Al2SiTe [I-42d]; HSE06 with spin–orbit coupling; undoped Seebeck coefficient (a, 900 K): -167 μV/K; undoped Seebeck coefficient (c, 900 K): 83 μV/K
Ca₃Te₂Se [Immm]; r²SCAN with spin–orbit coupling; undoped Seebeck coefficient (a, 900 K): -69 μV/K; undoped Seebeck coefficient (b, 900 K): -382 μV/K; undoped Seebeck coefficient (c, 900 K): -300 μV/K
Ag₂BeGeO₄ [I4̄]; r²SCAN with spin–orbit coupling (remark: The undoped crystal's own electrons and holes change the coefficient by 10 μV/K or more up to 10¹⁹ per cm³ at 900 K, and the second set's often at heavier doping and lower temperature too. Those values, of which some even have their sign reversed, hang on the gap, and on giving electrons and holes the same relaxation time. r2SCAN usually makes a gap too narrow. HSE06 gives these bands a gap of 2.16 eV); undoped Seebeck coefficient (600 K): -688 μV/K; undoped Seebeck coefficient (900 K): -469 μV/K
chalcopyrite AgGaSe2 [I-42d]; HSE06 with spin–orbit coupling; undoped Seebeck coefficient (a, 900 K): -570 μV/K; undoped Seebeck coefficient (c, 900 K): -569 μV/K
Y₃AgO₆ [P1̄]; r²SCAN with spin–orbit coupling (remark: The undoped crystal's own electrons and holes change the coefficient by 10 μV/K or more up to 10¹⁸ per cm³ at 900 K, and the second set's often at heavier doping and lower temperature too. Those values hang on the gap, and on giving electrons and holes the same relaxation time. r2SCAN usually makes a gap too narrow. HSE06 gives these bands a gap of 2.47 eV); undoped Seebeck coefficient (900 K): -16 μV/K
Er₂NiAs₂ [P6₃/mmc]; HSE06; undoped Seebeck coefficient (a, 300 K): -9 μV/K; undoped Seebeck coefficient (a, 600 K): -17 μV/K; undoped Seebeck coefficient (a, 900 K): -21 μV/K; undoped Seebeck coefficient (c, 300 K): -14 μV/K; undoped Seebeck coefficient (c, 600 K): -32 μV/K; undoped Seebeck coefficient (c, 900 K): -51 μV/K
Bi₃ScS₆ [R3̄]; HSE06 with spin–orbit coupling; undoped Seebeck coefficient (a, 900 K): 11 μV/K; undoped Seebeck coefficient (c, 900 K): 268 μV/K
YZnInSe₃ [Cmcm]; r²SCAN with spin–orbit coupling; undoped Seebeck coefficient (a, 900 K): -253 μV/K; undoped Seebeck coefficient (b, 900 K): -143 μV/K; undoped Seebeck coefficient (c, 900 K): 596 μV/K
AsSe₂ [C2/m]; r²SCAN with spin–orbit coupling (remark: The undoped crystal's own electrons and holes change the coefficient by 10 μV/K or more up to 10¹⁹ per cm³ at 900 K, and the second set's often at heavier doping and lower temperature too. Those values hang on the gap, and on giving electrons and holes the same relaxation time. r2SCAN usually makes a gap too narrow. HSE06 gives these bands a gap of 1.08 eV); undoped Seebeck coefficient (best conducting, 600 K): -18 μV/K; undoped Seebeck coefficient (best conducting, 900 K): 19 μV/K; undoped Seebeck coefficient (second, 600 K): -187 μV/K; undoped Seebeck coefficient (second, 900 K): -68 μV/K; undoped Seebeck coefficient (third, 600 K): -411 μV/K; undoped Seebeck coefficient (third, 900 K): -320 μV/K
Nb₂O₃ [C2/c]; r²SCAN with spin–orbit coupling (remark: The undoped crystal's own electrons and holes change the coefficient by 10 μV/K or more up to 10²¹ per cm³ at 300 K, up to 10²¹ at 600 K and up to 10²¹ at 900 K, and the second set's often at heavier doping and lower temperature too. Those values, of which some even have their sign reversed, hang on the overlap, and on giving electrons and holes the same relaxation time. r2SCAN can close a real gap. HSE06 gives these bands no gap); undoped Seebeck coefficient (third, 300 K): 4 μV/K; undoped Seebeck coefficient (third, 600 K): 9 μV/K; undoped Seebeck coefficient (third, 900 K): 15 μV/K
SbSeI [Pnma]; r²SCAN with spin–orbit coupling (remark: The undoped crystal's own electrons and holes change the coefficient by 10 μV/K or more up to 10¹⁸ per cm³ at 900 K, and the second set's often at heavier doping and lower temperature too. Those values hang on the gap, and on giving electrons and holes the same relaxation time. r2SCAN usually makes a gap too narrow. HSE06 gives these bands a gap of 1.81 eV); undoped Seebeck coefficient (a, 900 K): -205 μV/K; undoped Seebeck coefficient (b, 900 K): -572 μV/K; undoped Seebeck coefficient (c, 900 K): -424 μV/K
TaRuP [Pnma]; HSE06 with spin–orbit coupling; undoped Seebeck coefficient (c, 300 K): 13 μV/K; undoped Seebeck coefficient (c, 600 K): 20 μV/K; undoped Seebeck coefficient (c, 900 K): 23 μV/K
BiInTe [Pnma]; HSE06 with spin–orbit coupling; undoped Seebeck coefficient (300 K): -282 μV/K; undoped Seebeck coefficient (600 K): -162 μV/K; undoped Seebeck coefficient (900 K): -128 μV/K
In2GeTe4 [I-42m]; HSE06 with spin–orbit coupling; undoped Seebeck coefficient (300 K): -177 μV/K; undoped Seebeck coefficient (600 K): -98 μV/K; undoped Seebeck coefficient (900 K): -74 μV/K
Nb₂C [Pnma]; r²SCAN with spin–orbit coupling (remark: The undoped crystal's own electrons and holes change the coefficient by 10 μV/K or more up to 10²¹ per cm³ at 300 K, up to 10²¹ at 600 K and up to 10²¹ at 900 K, and the second set's often at heavier doping and lower temperature too. Those values, of which some even have their sign reversed, hang on the overlap, and on giving electrons and holes the same relaxation time. r2SCAN can close a real gap); undoped Seebeck coefficient (a, 300 K): -30 μV/K; undoped Seebeck coefficient (a, 600 K): -52 μV/K; undoped Seebeck coefficient (a, 900 K): -62 μV/K; undoped Seebeck coefficient (b, 300 K): -28 μV/K; undoped Seebeck coefficient (b, 600 K): -35 μV/K; undoped Seebeck coefficient (b, 900 K): -34 μV/K
alpha-La₂S₃; r²SCAN with spin–orbit coupling (remark: The undoped crystal's own electrons and holes change the coefficient by 10 μV/K or more up to 10¹⁸ per cm³ at 900 K, and the second set's often at heavier doping and lower temperature too. Those values hang on the gap, and on giving electrons and holes the same relaxation time. r2SCAN usually makes a gap too narrow. HSE06 gives these bands a gap of 1.68 eV); undoped Seebeck coefficient (a, 900 K): -379 μV/K; undoped Seebeck coefficient (b, 900 K): -507 μV/K; undoped Seebeck coefficient (c, 900 K): -444 μV/K
Ge5TeSe4 [C2/m]; HSE06 with spin–orbit coupling; undoped Seebeck coefficient (300 K): 298 μV/K; undoped Seebeck coefficient (600 K): 149 μV/K; undoped Seebeck coefficient (900 K): 98 μV/K
InAsTe₃ [P2₁/m]; HSE06 with spin–orbit coupling; undoped Seebeck coefficient (third, 300 K): 179 μV/K; undoped Seebeck coefficient (third, 600 K): 125 μV/K; undoped Seebeck coefficient (third, 900 K): 38 μV/K
V₂MoO₈ [C2/m]; r²SCAN with spin–orbit coupling (remark: The undoped crystal's own electrons and holes change the coefficient by 10 μV/K or more up to 10²⁰ per cm³ at 300 K, up to 10²¹ at 600 K and up to 10²¹ at 900 K, and the second set's often at heavier doping and lower temperature too. Those values, of which some even have their sign reversed, hang on the gap, and on giving electrons and holes the same relaxation time. r2SCAN usually makes a gap too narrow); undoped Seebeck coefficient (best conducting, 300 K): -150 μV/K; undoped Seebeck coefficient (best conducting, 600 K): -77 μV/K; undoped Seebeck coefficient (best conducting, 900 K): -51 μV/K; undoped Seebeck coefficient (second, 300 K): -228 μV/K; undoped Seebeck coefficient (second, 600 K): -145 μV/K; undoped Seebeck coefficient (second, 900 K): -117 μV/K
OsSi2 [C2/m]; HSE06 with spin–orbit coupling; undoped Seebeck coefficient (best conducting, 300 K): 328 μV/K; undoped Seebeck coefficient (best conducting, 600 K): 223 μV/K; undoped Seebeck coefficient (best conducting, 900 K): 186 μV/K; undoped Seebeck coefficient (second, 300 K): -222 μV/K; undoped Seebeck coefficient (second, 600 K): -136 μV/K; undoped Seebeck coefficient (second, 900 K): -114 μV/K
beta-InSe; r²SCAN with spin–orbit coupling (remark: The undoped crystal's own electrons and holes change the coefficient by 10 μV/K or more up to 10¹⁸ per cm³ at 900 K, and the second set's often at heavier doping and lower temperature too. Those values hang on the gap, and on giving electrons and holes the same relaxation time. r2SCAN usually makes a gap too narrow. HSE06 gives these bands a gap of 1.18 eV); undoped Seebeck coefficient (a, 600 K): -645 μV/K; undoped Seebeck coefficient (a, 900 K): -437 μV/K; undoped Seebeck coefficient (c, 600 K): -36 μV/K
AgCuIn₂S₄ [I4̄2m]; r²SCAN with spin–orbit coupling (remark: The undoped crystal's own electrons and holes change the coefficient by 10 μV/K or more up to 10¹⁹ per cm³ at 600 K and up to 10²⁰ at 900 K, and the second set's often at heavier doping and lower temperature too. Those values, of which some even have their sign reversed, hang on the gap, and on giving electrons and holes the same relaxation time. r2SCAN usually makes a gap too narrow. HSE06 gives these bands a gap of 1.09 eV); undoped Seebeck coefficient (a, 300 K): -387 μV/K; undoped Seebeck coefficient (a, 600 K): -187 μV/K; undoped Seebeck coefficient (a, 900 K): -128 μV/K; undoped Seebeck coefficient (c, 300 K): -407 μV/K; undoped Seebeck coefficient (c, 600 K): -198 μV/K; undoped Seebeck coefficient (c, 900 K): -141 μV/K
Cd₂SeS [P4̄m2]; r²SCAN with spin–orbit coupling; undoped Seebeck coefficient (a, 900 K): -472 μV/K; undoped Seebeck coefficient (c, 900 K): -496 μV/K
YB₂C₂ [P4/mbm]; HSE06 with spin–orbit coupling; undoped Seebeck coefficient (300 K): -4 μV/K; undoped Seebeck coefficient (600 K): -9 μV/K; undoped Seebeck coefficient (900 K): -12 μV/K
RbAgF₃ [I4/mcm]; r²SCAN with spin–orbit coupling (remark: The undoped crystal's own electrons and holes change the coefficient by 10 μV/K or more up to 10²¹ per cm³ at 300 K, up to 10²¹ at 600 K and up to 10²¹ at 900 K, and the second set's often at heavier doping and lower temperature too. Those values, of which some even have their sign reversed, hang on the overlap, and on giving electrons and holes the same relaxation time. r2SCAN can close a real gap. HSE06 gives these bands no gap); undoped Seebeck coefficient (300 K): -9 μV/K; undoped Seebeck coefficient (600 K): -8 μV/K; undoped Seebeck coefficient (900 K): -2 μV/K
HgSnS [Cmcm]; r²SCAN with spin–orbit coupling (remark: The undoped crystal's own electrons and holes change the coefficient by 10 μV/K or more up to 10²⁰ per cm³ at 300 K, up to 10²⁰ at 600 K and up to 10²⁰ at 900 K, and the second set's often at heavier doping and lower temperature too. Those values, of which some even have their sign reversed, hang on the overlap, and on giving electrons and holes the same relaxation time. r2SCAN can close a real gap. HSE06 gives these bands no gap); undoped Seebeck coefficient (a, 300 K): -42 μV/K; undoped Seebeck coefficient (a, 600 K): -66 μV/K; undoped Seebeck coefficient (a, 900 K): -84 μV/K; undoped Seebeck coefficient (b, 300 K): -65 μV/K; undoped Seebeck coefficient (b, 600 K): -97 μV/K; undoped Seebeck coefficient (b, 900 K): -115 μV/K
CaPtGe2 [Immm]; HSE06 with spin–orbit coupling; undoped Seebeck coefficient (c, 300 K): -8 μV/K; undoped Seebeck coefficient (c, 600 K): -17 μV/K; undoped Seebeck coefficient (c, 900 K): -25 μV/K
IrGa₂ [Cmcm]; r²SCAN with spin–orbit coupling (remark: The undoped crystal's own electrons and holes change the coefficient by 10 μV/K or more up to 10²¹ per cm³ at 300 K, up to 10²¹ at 600 K and up to 10²¹ at 900 K, and the second set's often at heavier doping and lower temperature too. Those values hang on the overlap, and on giving electrons and holes the same relaxation time. HSE06 gives these bands no gap); undoped Seebeck coefficient (c, 300 K): -1 μV/K; undoped Seebeck coefficient (c, 600 K): -1 μV/K; undoped Seebeck coefficient (c, 900 K): 0 μV/K
Bi₄TeS₅ [C2/m]; r²SCAN with spin–orbit coupling (remark: The undoped crystal's own electrons and holes change the coefficient by 10 μV/K or more up to 10¹⁸ per cm³ at 300 K, up to 10²⁰ at 600 K and up to 10²⁰ at 900 K, and the second set's often at heavier doping and lower temperature too. Those values, of which some even have their sign reversed, hang on the gap, and on giving electrons and holes the same relaxation time. r2SCAN usually makes a gap too narrow. HSE06 gives these bands a gap of 0.33 eV); undoped Seebeck coefficient (third, 600 K): 340 μV/K; undoped Seebeck coefficient (third, 900 K): 289 μV/K
AgBiS₂ [R3̄m]; r²SCAN with spin–orbit coupling (remark: The undoped crystal's own electrons and holes change the coefficient by 10 μV/K or more up to 10¹⁹ per cm³ at 600 K and up to 10²⁰ at 900 K, and the second set's often at heavier doping and lower temperature too. Those values hang on the gap, and on giving electrons and holes the same relaxation time. r2SCAN usually makes a gap too narrow. HSE06 gives these bands a gap of 0.67 eV); undoped Seebeck coefficient (300 K): 51 μV/K; undoped Seebeck coefficient (600 K): 116 μV/K; undoped Seebeck coefficient (900 K): 138 μV/K
Cu2CdGeSe3S [Cm]; r²SCAN with spin–orbit coupling (remark: The undoped crystal's own electrons and holes change the coefficient by 10 μV/K or more up to 10¹⁹ per cm³ at 600 K and up to 10²⁰ at 900 K, and the second set's often at heavier doping and lower temperature too. Those values, of which some even have their sign reversed, hang on the gap, and on giving electrons and holes the same relaxation time. r2SCAN usually makes a gap too narrow. HSE06 gives these bands a gap of 0.97 eV); undoped Seebeck coefficient (best conducting, 300 K): -330 μV/K; undoped Seebeck coefficient (best conducting, 600 K): -167 μV/K; undoped Seebeck coefficient (best conducting, 900 K): -117 μV/K; undoped Seebeck coefficient (second, 300 K): -379 μV/K; undoped Seebeck coefficient (second, 600 K): -169 μV/K; undoped Seebeck coefficient (second, 900 K): -111 μV/K
Cu₂CrS₄ [I4̄2m]; r²SCAN with spin–orbit coupling (remark: The undoped crystal's own electrons and holes change the coefficient by 10 μV/K or more up to 10¹⁹ per cm³ at 600 K and up to 10²⁰ at 900 K, and the second set's often at heavier doping and lower temperature too. Those values hang on the gap, and on giving electrons and holes the same relaxation time. r2SCAN usually makes a gap too narrow. HSE06 gives these bands a gap of 1.15 eV); undoped Seebeck coefficient (a, 300 K): 458 μV/K; undoped Seebeck coefficient (a, 600 K): 271 μV/K; undoped Seebeck coefficient (a, 900 K): 206 μV/K; undoped Seebeck coefficient (c, 300 K): -776 μV/K; undoped Seebeck coefficient (c, 600 K): -266 μV/K; undoped Seebeck coefficient (c, 900 K): -6 μV/K